Calculations on AuSn (space group I4/mmm) with DFT-PBEsol yield a unit cell volume of 89.95 Å³ and a number of atoms in the cell of 4. Calculations on SrLaNi₄ (space group F-43m) with DFT-PBEsol yield a unit cell volume (Z = 4) of 380.3 Å³. With DFT-PBEsol, we obtain for InGaNAs (space group Pmm2) a unit cell volume (4 atoms) of 74.41 Å³. With DFT-PBEsol, we obtain for Li₃BiS₄ (space group I-42m) a unit cell volume (16 atoms) of 350.8 Å³. With DFT-r2SCAN, we obtain for Y₃ZrN₄ (space group Cmmm) a unit cell volume (16 atoms) of 221.4 Å³. Calculations on MgCd₂ZnS₄ (space group R3m) with DFT-HSE06 yield a unit cell volume (hexagonal axes) of 560.9 Å³ and a number of atoms in the cell of 24. With DFT-r2SCAN, we obtain for Fe₅Co₄Ge (space group C2/m) a unit cell volume of 230.8 Å³ and a number of formula units Z of 2. With Stillinger-Weber (force field), we obtain for Cd₂HgS₂Se (space group Imm2) a unit cell volume (Z = 2) of 310.5 Å³. Calculations on Ge₄Si (space group I4/mmm) with BLYP yield a unit cell volume of 224.7 Å³ and a number of formula units Z of 2. With r2SCAN+SOC, we obtain for LiAgZnSiSe₃Te (space group P1) a unit cell volume (8 atoms) of 197.4 Å³. With DFT-PBEsol, we obtain for TiNbCo4 (space group R-3m) a unit cell volume (hexagonal axes) of 429.8 Å³, a number of formula units Z of 6 and a volume per atom of 11.94 Å³. Calculations on Ca₂YSbO₆ (space group R3) with r2SCANh yield a unit cell volume (hexagonal axes, 30 atoms) of 400.8 Å³ and a volume per atom of 13.36 Å³. Calculations on GaP with SCAN yield a unit cell volume of 164.1 Å³, a number of formula units Z of 4 and a volume per atom of 20.52 Å³. With OFR2, we obtain for PtPd₂ (space group P-3m1) a unit cell volume of 44.26 Å³ and a number of formula units Z of 1. With DFT-HSE06, we obtain for MgHg₂ZnTe₄ (space group P-4m2) a unit cell volume (8 atoms) of 266.1 Å³ and a volume per atom of 33.26 Å³. With DFT-PBE, we obtain for Ba₂Ag₂CSe (space group P-6m2) a unit cell volume of 153.7 Å³ and a number of atoms in the cell of 6. With DFT-r2SCAN, we obtain for ZrSi (space group P2₁3) a unit cell volume of 150.5 Å³ and a number of formula units Z of 4. Calculations on TaWMoP3 (space group P-6) with DFT-r2SCAN yield a unit cell volume of 89.25 Å³ and a number of formula units Z of 1. Calculations on SbBN₂ (space group P-6m2) with rev-vdW-DF2 yield a unit cell volume (Z = 1) of 48.46 Å³ and a volume per atom of 12.12 Å³. Calculations on Nb₂Au₃ (space group Immm) with HSEsol yield a unit cell volume (10 atoms) of 168.4 Å³. With DFT-PBEsol, we obtain for In₂BSb₃ (space group Imm2) a unit cell volume (Z = 2) of 337.2 Å³. Calculations on ScAg2Zn (space group Cmcm) with DFT-PBEsol yield a unit cell volume of 275.2 Å³ and a number of formula units Z of 4. With DFT-r2SCAN, we obtain for C15 ZrCo₂ a unit cell volume of 335.0 Å³ and a number of atoms in the cell of 24. With DFT-r2SCAN, we obtain for Ag₆Mo₁₀O₃₃ (space group P-1) a unit cell volume of 652.2 Å³, a number of formula units Z of 1 and a volume per atom of 13.31 Å³. With SG4, we obtain for AgInAl2Te4 (space group I-4) a unit cell volume of 455.6 Å³, a number of formula units Z of 2 and a volume per atom of 28.47 Å³. Calculations on Fe₂Ni₈Pd (space group C2/m) with DFT-r2SCAN yield a unit cell volume (22 atoms) of 246.8 Å³. With MS-B86bl, we obtain for α-Mg a unit cell volume (2 atoms) of 46.74 Å³. Calculations on RuSe2 (space group Pa-3) with DFT-PBE yield a unit cell volume (12 atoms) of 215.8 Å³ and a volume per atom of 17.99 Å³. With DFT (LDA), we obtain for orthorhombic Cd₂SnO₄ a unit cell volume (Z = 2) of 173.3 Å³. Calculations on LuAgPb (space group F-43m) with DFT-r2SCAN yield a unit cell volume (Z = 4) of 302.4 Å³ and a volume per atom of 25.20 Å³. With DFT-HSE06, we obtain for SrCaPd2P2 (space group Pmm2) a unit cell volume of 126.1 Å³ and a number of atoms in the cell of 6. Calculations on CeAc₂O₅ (space group R-3m) with DFT-r2SCAN yield a unit cell volume (hexagonal axes, 24 atoms) of 395.3 Å³.